## tetragonal CeRhIn₅ (space group #123)
r2SCAN0 results
unit cell volume (Z = 1): 163.8 Å³

## Ba3Al2Zn (space group P4/mmm)
HISS+SOC results
unit cell volume (6 atoms): 213.8 Å³

## orthorhombic InAl₂NP₂ (space group #44)
PET-OMat-S (machine-learned potential) results
unit cell volume (12 atoms): 224.1 Å³
volume per atom: 18.67 Å³

## orthorhombic ScMg₅ (space group #65)
DFT (r2SCAN) results
unit cell volume (12 atoms): 273.1 Å³

## monoclinic CsISO₂ (space group #8)
DFT (r2SCAN) results
unit cell volume (10 atoms): 276.6 Å³

## antiperovskite Sc₃BPb
optB88-vdW results
unit cell volume: 102.1 Å³
number of formula units Z: 1

## orthorhombic AgInSe₂ (space group #33)
PET-OMat-S (machine-learned potential) results
unit cell volume: 464.1 Å³
number of atoms in the cell: 16
volume per atom: 29.01 Å³

## monoclinic ordered GeSe₀.₇₅S₀.₂₅ (space group #6)
r2SCAN+D4 results
unit cell volume (8 atoms): 186.3 Å³

## ThCr2Si2-type BaRh₂As₂ (space group #139)
DFT (r2SCAN) results
unit cell volume: 214.1 Å³
number of formula units Z: 2

## K2NpGeTe4 (space group P2/m)
r2SCAN+rVV10 results
unit cell volume (Z = 1): 275.9 Å³
volume per atom: 34.49 Å³

## rhombohedral ScBN₂ (space group #160)
PET-MAD-S 1.6 (machine-learned potential) results
unit cell volume (hexagonal axes, Z = 3): 121.0 Å³

## orthorhombic NiRu₃P₂ (space group #26)
DFT (r2SCAN) results
unit cell volume: 151.1 Å³
number of formula units Z: 2

## monoclinic ZnSnO₃ (space group #12)
DFT (PBE) results
unit cell volume (20 atoms): 283.8 Å³
volume per atom: 14.19 Å³

## orthorhombic YCu₂Zn (space group #62)
MACE-MPA-0 (machine-learned potential) results
unit cell volume (Z = 4): 275.6 Å³

## YPdZn2 (space group Cmcm)
DFT (r2SCAN) results
unit cell volume: 290.1 Å³
number of formula units Z: 4
volume per atom: 18.13 Å³

## triclinic LaNiF₆ (space group #2)
r2SCAN+U results
unit cell volume (Z = 1): 93.20 Å³

## cubic NaLi₃Ca₄Tl₄Sn₄ (space group #215)
DFT (r2SCAN) results
unit cell volume: 415.6 Å³
number of formula units Z: 1

## monoclinic Mg₃La₃AlGa₂Si₃ (space group #5)
PET-OMat-S (machine-learned potential) results
unit cell volume (24 atoms): 572.4 Å³

## γ′-Fe4C (space group Pm-3m)
MACE-MPA-0 (machine-learned potential) results
unit cell volume (Z = 1): 53.38 Å³

## monoclinic ordered Ga₂Se₀.₅S₀.₅Te₂ (space group #8)
DFT (r2SCAN) results
unit cell volume (20 atoms): 594.5 Å³

## NaCl-type DyP
DFT (r2SCAN) results
unit cell volume: 181.8 Å³
number of formula units Z: 4

## tetragonal ThOPo (space group #129)
r2SCAN+D3(BJ) results
unit cell volume (6 atoms): 149.8 Å³

## orthorhombic TaNb₂Mo₃ (space group #65)
r2SCAN+rVV10 results
unit cell volume (12 atoms): 198.5 Å³

## WN2 (space group P-6m2)
DFT (r2SCAN) results
unit cell volume (3 atoms): 28.55 Å³